MgZn$_7$O$_8$ (P3m1, No. 156) by GW (G0W0 from r²SCAN) → quasiparticle weight at valence top 0.76, quasiparticle weight at conduction bottom 0.83
Ba$_2$Cu$_2$HfSe$_5$ (C2/m, No. 12) by GW (G0W0 from HSE06) → quasiparticle weight at valence top 0.77, quasiparticle weight at conduction bottom 0.79
Cu2MgO3 (Pmmn) by GW (G0W0 from r²SCAN) → quasiparticle weight at valence top 0.68, quasiparticle weight at conduction bottom 0.64
BiCuO$_2$ (P2$_1$/m, No. 11) by GW (G0W0 from r²SCAN) → quasiparticle weight at valence top 0.69, quasiparticle weight at conduction bottom 0.79